DFT results

Formula	Functional	Remark	Result
amorphous Al62Hf24Sc14 oxide	r²SCAN+rVV10	a learned potential made the glass; this method failed its lab check; its conductivities tend to be low	Allen-Feldman thermal conductivity at 600 K 1.31 W/(m·K)
amorphous Ge33Se67	r²SCAN+rVV10	a learned potential made the glass; this method failed its lab check; its conductivities tend to be low	Allen-Feldman thermal conductivity at 600 K 0.158 W/(m·K)
amorphous Sb29Se71	r²SCAN+rVV10	this method failed its lab check; its conductivities tend to be low	Allen-Feldman thermal conductivity at 600 K 0.153 W/(m·K)
amorphous C58H32Si10 at 2.470 g/cm³	r²SCAN+rVV10	a learned potential made the glass; the glass is under strong stress; this method failed its lab check; its conductivities tend to be low	Allen-Feldman thermal conductivity at 600 K 1.60 W/(m·K)
Si54B34C12 glass (at.%, ρ = 2.315 g/cm³)	r²SCAN+rVV10	a learned potential made the glass; this method failed its lab check; its conductivities tend to be low	Allen-Feldman thermal conductivity at 600 K 0.900 W/(m·K)
Si22C54N14O10 glass (ρ = 2.592 g/cm³)	r²SCAN+rVV10	a learned potential made the glass; this method failed its lab check; its conductivities tend to be low	Allen-Feldman thermal conductivity at 600 K 1.67 W/(m·K)
amorphous Sn42Mg30Zr20Zn8 oxide	r²SCAN+rVV10	a learned potential made the glass; this method failed its lab check; its conductivities tend to be low	Allen-Feldman thermal conductivity at 100 K 0.436 W/(m·K); Allen-Feldman thermal conductivity at 150 K 0.612 W/(m·K); Allen-Feldman thermal conductivity at 200 K 0.738 W/(m·K); Allen-Feldman thermal conductivity at 250 K 0.825 W/(m·K); Allen-Feldman thermal conductivity at 400 K 0.961 W/(m·K); Allen-Feldman thermal conductivity at 500 K 1.00 W/(m·K)
amorphous Si oxynitride with 37% N	r²SCAN+rVV10	a learned potential made the glass; this method failed its lab check; its conductivities tend to be low	Allen-Feldman thermal conductivity at 100 K 0.438 W/(m·K); Allen-Feldman thermal conductivity at 150 K 0.664 W/(m·K); Allen-Feldman thermal conductivity at 200 K 0.832 W/(m·K); Allen-Feldman thermal conductivity at 250 K 0.957 W/(m·K); Allen-Feldman thermal conductivity at 400 K 1.18 W/(m·K); Allen-Feldman thermal conductivity at 500 K 1.26 W/(m·K)